Calculated properties

BiSc6Sb2As3 (#12) was studied in r²SCAN, where its elastic stiffness constant C46 equals -10.0 GPa.